Calculated properties

With DFT-r2SCAN, we obtain for Na₅NiSN₂ in P4/mmm (remark: another spin order may be lower) a net magnetic moment of 1.00 μB/formula unit.

With DFT-r2SCAN, we obtain for Sr₄FeOS₄ in R-3m a net magnetic moment of 0.00 μB/formula unit.

Calculations on YNi₄Pt in F-43m with DFT-r2SCAN yield a net magnetic moment of 2.01 μB/formula unit.

With DFT-r2SCAN, we obtain for B20 CoSi in P213 a net magnetic moment of 0.00 μB/formula unit.

With DFT-r2SCAN, we obtain for LaFeAs2 in P21/m (remark: the magnetic order is undecided) a net magnetic moment of 3.0 μB/formula unit.

With DFT-r2SCAN, we obtain for Be₃MnAu₃Cd in R3 a net magnetic moment of 0.00 μB/formula unit.

With DFT-r2SCAN, we obtain for Sc₃B₅C in P-62m a net magnetic moment of 0.00 μB/formula unit.

Calculations on Mo₄Cr₃WMn₄Al₄ in P-43m with DFT-r2SCAN (remark: doubtful; another spin order may be lower) yield a net magnetic moment of 17.34 μB/formula unit.

With r2SCAN+U, we obtain for Cr₂Nb₄O₁₃ in C2/m (remark: the magnetic order is undecided) a net magnetic moment of 6.00 μB/formula unit.

With DFT (LDA), we obtain for CaAu₂Ge₂ in P4/nmm a net magnetic moment of 0.00 μB/formula unit.

Calculations on Ta2RuRhCo2Al2 in P-4m2 with DFT-PBEsol (remark: another spin order may be lower) yield a net magnetic moment of 2.12 μB/formula unit.

Calculations on NaCu2TaS4 in Ama2 with r2SCANh yield a net magnetic moment of 0.00 μB/formula unit.

With DFT-r2SCAN, we obtain for BaPd₃Rh₄O₁₂ in Im-3 a net magnetic moment of 2.16 μB/formula unit.

Calculations on Ti₆Co₅Ga in Immm with DFT-r2SCAN yield a net magnetic moment of 5.38 μB/formula unit.

Calculations on Ti₇Nb₃Ga₃Sb₃ in P-62m with DFT-r2SCAN yield a net magnetic moment of 0.00 μB/formula unit.

With r2SCAN0, we obtain for thortveitite-type manganese(II) pyrophosphate in C2/m (remark: in its own antiferromagnetic order) a net magnetic moment of 0.00 μB/formula unit.